DFT results

- Sc₂MnCo₃ (space group No. 194): rev-vdW-DF2 (remark: the magnetic order is undecided) largest atomic moment 1.74 μB, magnetisation 0.29 T, size of the spin polarisation at Fermi level 22 %, lead of parallel spins over the best other order 4 meV per magnetic atom
- Co₂Ni (space group No. 139): r2SCAN largest atomic moment 1.98 μB, magnetisation 1.62 T, size of the spin polarisation at Fermi level 64 %, lead of parallel spins over the best other order 64 meV per magnetic atom
- SrCaV₂O₆ (space group No. 31): r2SCAN (remark: the magnetic order is undecided) largest atomic moment 0.82 μB, magnetisation 0.21 T, size of the spin polarisation at Fermi level 100 %, lead of parallel spins over the best other order 0.0 meV per magnetic atom
- Ni₃Cu₃Te (space group No. 38): r2SCAN (remark: the magnetic order is undecided) largest atomic moment 0.56 μB, magnetisation 0.00 T, size of the spin polarisation at Fermi level 0.00 %, lead of parallel spins over the best other order -1 meV per magnetic atom
- BiNb₈Mo₇O₃₂ (space group No. 69): r2SCAN+U largest atomic moment 1.73 μB, magnetisation 0.06 T, lead of parallel spins over the best other order -67 meV per magnetic atom
- Ru2IrO7 (space group P21/c): r2SCAN+rVV10 largest atomic moment 0.54 μB, magnetisation 0.00 T, size of the spin polarisation at Fermi level 0.00 %, lead of parallel spins over the best other order -9 meV per magnetic atom
- Li₅MgMn₂N₃S (space group No. 7): r2SCAN largest atomic moment 3.58 μB, magnetisation 0.00 T
- La15MoO16Se3S8Cl (space group Pm): r2SCAN (remark: the magnetic order is undecided) largest atomic moment 1.95 μB, magnetisation 0.05 T, lead of parallel spins over the best other order -1 meV per magnetic atom
- RbN (space group No. 189): r2SCAN largest atomic moment 0.34 μB, magnetisation 0.08 T, lead of parallel spins over the best other order -9 meV per magnetic atom
- Tl₂Ba₅Mn₅(SO₄)₁₂ (space group No. 3): r2SCAN+U (remark: the magnetic order is undecided) largest atomic moment 4.31 μB
- ScCr3Te6 (space group P-31c): r2SCAN+rVV10 largest atomic moment 3.24 μB, magnetisation 0.40 T, size of the spin polarisation at Fermi level 72 %, lead of parallel spins over the best other order 18 meV per magnetic atom
- Mn₃Ni (space group No. 194): r2SCAN largest atomic moment 3.70 μB, magnetisation 0.80 T, size of the spin polarisation at Fermi level 39 %, lead of parallel spins over the best other order -199 meV per magnetic atom
- MnCrSiO₄ (space group No. 62): r2SCAN+U largest atomic moment 4.29 μB, magnetisation 0.15 T, lead of parallel spins over the best other order -26.4 meV per magnetic atom